{"compound": "Ba3Si2B6O16", "space_group": "P-1", "method": "r2SCAN", "C45 [GPa]": -18.1, "C46 [GPa]": 3.9, "C56 [GPa]": 7.0}